DFT results

Formula, Symmetry, Case, Theory, Remark, Result
TiAgCu, "I4mm, #107", -, BEEF-vdW, -, lowest optical phonon at the zone centre (negative if imaginary) 157.2 cm⁻¹
TaSn3S8, "C2/m, #12", "sulfur-site chlorine (site 3 of 4), 1 in 24", r2SCAN+SOC, -, density of states within about 0.4 eV of the Fermi level 0.203 states/eV per atom
C8H10BrN3O2, Cc, -, r2SCAN+rVV10, -, distance to the next valence band 0.00 eV
rhombohedral yttrium oxide fluoride, -, "yttrium vacancy (V_{Y}) diffusion, -3 charge state", RPA+ on r2SCAN's orbitals, not checked against measurements, "migration barrier (one hop, over the second shortest distance, 3.80 Å) 3.49 eV"
AlSiTe, "R-3m, #166", electron transport, r2SCAN+SOC, "The undoped crystal's own electrons and holes change the coefficient by 10 μV/K or more up to 10¹⁸ per cm³ at 900 K, and the second set's often at heavier doping and lower temperature too. Those values hang on the gap, and on giving electrons and holes the same relaxation time. r2SCAN usually makes a gap too narrow. HSE06 gives these bands a gap of 1.44 eV", highest power factor over relaxation time (300 K) 25 ×10¹⁰ W/(m K² s); highest power factor over relaxation time (600 K) 64 ×10¹⁰ W/(m K² s); highest power factor over relaxation time (900 K) 110 ×10¹⁰ W/(m K² s)
Sr2Pd5As4, "Fmmm, #69", -, r2SCAN, -, permittivity at 633 nm (ε1) -0.57; permittivity at 633 nm (ε2) 14
Sc3B, "R-3m, #166", -, PET-OMat-S (machine-learned potential), -, energy of formation 0.03 eV per atom
Ca2HfO4, "Pbam, #55", calcium-site lithium, HSE06, -, transition level above valence band (+1/-1) 0.77 eV; transition level below conduction band (+1/-1) 4.69 eV
CaMn2Ge2, "I4/mmm, #139", -, r2SCAN, -, reflectance (450 nm) 43 %; reflectance (550 nm) 55 %; reflectance (633 nm) 47 %; reflectance (650 nm) 46 %
InBO2, "P41, #76", -, r2SCAN, -, bulk modulus 23 GPa
CuPdRhS4(011) slab, "Imma, #74", half a plane of Pd termination above Cu, r2SCAN, -, surface energy 0.80 J/m²
La7Sn3N2, Cmmm, -, r2SCAN, -, permittivity at 633 nm (ε1) 3.1; permittivity at 633 nm (ε2) 16